| Compound | Space group | Theory | Magnetic moment [Bohr magnetons per atom] |
|---|---|---|---|
| V2CrZn | P4/mmm | r²SCAN | 0.00 |